Computed values

tantalum lead aluminum oxide glass (Ta0.58Pb0.31Al0.11O1.925) / r²SCAN+rVV10 (remark: a learned potential made the glass) / Cahill-Watson-Pohl minimum thermal conductivity at T = 300 K: 0.60 W/(m·K) / glass-limit thermal conductivity from Cahill's formula for T ≫ Θ_D: 0.63 W/(m·K) / longitudinal sound velocity: 3.34 km s⁻¹ / shear wave speed: 1.81 km s⁻¹
huntite-type YFe3(BO3)4 in R32 / r²SCAN+U / energy above hull (E_hull): 17 meV/atom / density ρ: 4.09 g/cm³
Ca5Ge3O11 in P-1 / r²SCAN / B/G: 2.49 / longitudinal speed of sound: 5.71 km s⁻¹ / shear wave velocity: 2.92 km s⁻¹ / mean sound velocity v_m: 3.27 km s⁻¹ / T_Debye: 407 K / minimum lattice thermal conductivity: 1.1 W/(m·K)
tetragonal V3Au2 in I4/mmm / r²SCAN / mean V Bader volume: 12.2 Å^3 / mean Au Bader volume: 19.7 Å^3
orthorhombic CoVSe4 in Pmn21 / r²SCAN+rVV10 / volume: 19 Å3/atom
amorphous Si62Ca22Al16 oxynitride with 59% N / r²SCAN with HSE06's shift (remark: a learned potential made the glass) / theoretical Tauc-plot optical bandgap: 4.966 eV / refractive index at 633 nm: 1.863
HgCdTe2 in Cm, electrons / r²SCAN + spin-orbit coupling (remark: The undoped crystal's own electrons and holes change the coefficient by 10 μV/K or more up to 10¹⁸ per cm³ at 600 K and up to 10¹⁸ at 900 K, and the second set's often at heavier doping and lower temperature too. Those values hang on the gap, and on giving electrons and holes the same relaxation time. r2SCAN usually makes a gap too narrow. HSE06 gives these bands a gap of 0.46 eV) / thermopower at 900 K for a doping level of 1e+18 cm⁻³: -92 uV/K / thermopower at 900 K for a doping level of 1e+19 cm⁻³: -106 uV/K
triclinic Al17O21N3 in P1, missing N atom (VN), 1a site, fractional coordinates 0.86, 0.09, 0.84, growth limit where the defect forms most readily / r²SCAN with HSE06 band edges (remark: further charges may be stable) / defect formation energy of the +3 charge state for E_F at the valence band edge: -5.23 eV / defect formation energy of the +2 charge state for E_F at the valence band edge: -3.87 eV / defect formation energy of the +1 charge state for E_F at the valence band edge: -2.05 eV / defect formation energy of the 0 charge state for E_F at the valence band edge: 3.40 eV / defect formation energy of the -1 charge state for E_F at the valence band edge: 9.19 eV